Cs2IrF6 (P-3m1); r²SCAN; average vibrational frequency of the cesium atoms: 63 1/cm; average vibrational frequency of the iridium atoms: 180 1/cm; average vibrational frequency of the fluorine atoms: 273 1/cm
MgTi2O5 (C2/c), holes; HSE06 + spin-orbit coupling; (PF/τ)_max (300 K): 16 ×10¹⁰ W/(m K² s); (PF/τ)_max (600 K): 30 ×10¹⁰ W/(m K² s); (PF/τ)_max (900 K): 31 ×10¹⁰ W/(m K² s)
NbMn (Pm-3m); SCAN+rVV10; average volume per atom: 14.0 Å^3/atom
TiMn2Pt (P4/mmm), up-down-up-down spin configuration; MS-PBEl; N(E) within ~0.4 eV of EF: 1.307 states/eV per atom; largest local spin magnetic moment μ_spin: 3.093 Bohr magnetons
CaLa3Pd8 (R3m); r²SCAN; volume-normalised absorption cross-section of a small spherical particle in water over 400–700 nm: 14 μm²/μm³; volume-normalised absorption cross-section of a small spherical particle in water over 700–1350 nm: 5.2 μm²/μm³
YPd5As (P4/mmm); isotropic Eliashberg theory in r2SCAN; superconducting transition temperature from isotropic Eliashberg theory: 0.0 K
RbTi2Br6 (C2/m); r2SCAN+U+rVV10 shifted to the HSE06 gap; n∞: 2.22; clamped-ion dielectric permittivity ε(∞): 4.91; real part of the complex refractive index at 589 nm: 1.78; Δn(λ → ∞): 0.960; birefringence value (Δn) at λ = 589 nm: 0.401; direct absorption onset at α = 1 μm⁻¹: 0.83 eV
Rb2LiTcO4 (I-4); MACE-MPA-0 (machine-learned potential); bulk elastic modulus: 33 GPa
CsC4O2N2H3S (C2/m); r²SCAN; average Bader charge of Cs: 0.88 e; average Bader charge of C: 0.85 e; average Bader charge of O: -1.29 e; average Bader charge of N: -1.34 e; average Bader charge of H: 0.38 e; average Bader charge of S: -0.14 e
Tl2ZnBr3Cl (P2_1/m); r2SCAN shifted to the HSE06 gap + spin-orbit coupling; n∞: 2.07; clamped-ion dielectric permittivity ε(∞): 4.27; real part of the complex refractive index at 589 nm: 2.15; Δn(λ → ∞): 0.090; birefringence value (Δn) at λ = 589 nm: 0.105; Abbe number: 17
SrBi2B4O10 (P-1); r²SCAN; ΔHf: -2.38 eV per atom
1L-WS2/1L-MoTe2; r2SCAN+rVV10; E_bind: 17.4 meV/Å²; d_interlayer: 3.66 Å; interfacial dipole step ΔV: 0.0561 eV
K4Sc3GaO8 (R-3m); r²SCAN; average electron effective mass: 0.52 m₀
BaSrGe4Sb4 (P2/m); r2SCAN+rVV10; lowest q = 0 optical phonon frequency ν_opt (minus sign if imaginary): 40.31 1/cm
hexagonal La2O3 (P-3m1), Eu_La center, site fraction 1/18; HSE06+SOC; computed E_LUMO − E_HOMO: 3.498 eV; net spin magnetisation per cell: 5.949 Bohr magnetons; largest local spin magnetic moment μ_spin: 5.862 Bohr magnetons; maximum on-site orbital magnetic moment (absolute value): 1.224 Bohr magnetons
Zn3GaAlSe6 (R3); r²SCAN; 1D u_rms(Zn) at 0 K: 0.049 Å; 1D u_rms(Ga) at 0 K: 0.044 Å; 1D u_rms(Al) at 0 K: 0.052 Å; 1D u_rms(Se) at 0 K: 0.043 Å
rhombohedral YOF (R-3m), interstitial Zn (Zn_i) diffusion, neutral charge state; r²SCAN; migration energy barrier Em parallel to the (0 0 1) plane: 0.87 eV; activation barrier for 3D migration (upper bound): 2.19 eV
Cd2Hg2STe3 (Pmm2), Se_Te center (site 1 of 3), site fraction 1/12; LDA (remark: doubtful: it includes the strain energy of another functional's geometry); substitutional energy: -0.32 eV
YGe(001)/MgO(100) junction; r2SCAN+rVV10 (remark: this method failed a lab check: work of separation); interfacial work of separation: 0.651 J/m2
Ba2MgAlSi2 (Ibam); r²SCAN; absolute value of eQV_zz/h at the magnesium nucleus: 1.61 MHz; frequency of the uppermost Mg NQR line: 0.452 MHz; Al-site Vzz: 0.71 ×10²¹ V/m²; electric field gradient asymmetry η at the aluminum nucleus: 0.98; absolute value of eQV_zz/h at the aluminum nucleus: 2.51 MHz; frequency of the uppermost Al NQR line: 0.666 MHz
Nb2WTiC4 (P3m1); r2SCAN+SOC; N(E) within ~0.2 eV of EF: 0.512 states/eV per atom
Pm-3m HoTl(110) on Fm-3m CaF2(110); r2SCAN+rVV10 with HSE06 band edges (remark: this method failed a lab check: a barrier's change between two metals on one substrate; 4f levels left out); n-type Schottky barrier height: 1.39 eV; p-type Schottky barrier height: 8.10 eV
Sn(S1−xOx)2 (x = 0.064) (P-3m1), configurationally random alloy; HSE06; bandgap to the zone-center conduction band edge: 3.05 eV
HfTi3Pd12 (P4/mmm); r²SCAN; absorptive part of the interband relative permittivity at 3 eV: 32; absorptive part of the interband relative permittivity at 5 eV: 6.8
BaTiV2O8 (C2/m), p-type conduction; HSE06 + spin-orbit coupling; (PF/τ)_max (300 K): 9.8 ×10¹⁰ W/(m K² s); (PF/τ)_max (600 K): 17 ×10¹⁰ W/(m K² s); (PF/τ)_max (900 K): 22 ×10¹⁰ W/(m K² s)
TmIr3B2 (P6/mmm), electron carriers; HSE06; Seebeck coefficient α for a doping density of 1e+18/cm³ at 900 K: -17 μV/K; Seebeck coefficient α for a doping density of 1e+19/cm³ at 900 K: -17 μV/K; Seebeck coefficient α for a doping density of 1e+20/cm³ at 900 K: -17 μV/K; Seebeck coefficient α for a doping density of 1e+21/cm³ at 900 K: -17 μV/K
TlSiP (R3m); HSEsol; computed energy gap: 0.50 eV
Sr2Fe3O3Se2 (Pbam); r²SCAN; Sr a-axis RMS displacement at 298 K: 0.096 Å; rms vibrational amplitude of Sr in the b direction at 298 K: 0.099 Å; 298 K rms displacement ⟨u_c²⟩^(1/2) of strontium atoms: 0.082 Å; Fe a-axis RMS displacement at 298 K: 0.091 Å; rms vibrational amplitude of Fe in the b direction at 298 K: 0.110 Å; 298 K rms displacement ⟨u_c²⟩^(1/2) of iron atoms: 0.084 Å
Fm-3m RbCl(110) on Pnma Sb2S3(100); r2SCAN+rVV10 with HSE06 band edges; Ev(film) - Ev(substrate): -1.75 eV; Ec(film) - Ec(substrate): 2.76 eV
Ba4MgSi2N6 (Fddd), evaluated at temperature T = 600 K; r²SCAN; median speed of the phonons responsible for heat conduction along the easiest heat-flow direction: 3.9 km/s; median lifetime of heat-carrying phonons along the direction of highest thermal conductivity: 0.47 ps
Hg2TaF6 (Cmmm); r2SCAN+rVV10; DOS at EF with SOC: 0.05 per eV per atom
MnGa2S4 (I-4), (100) surface, ending in half a plane of S over half a plane of S and MnGa2; r²SCAN; vertical relaxation of surface sulfur (negative towards the centre of the slab): 0.14 Å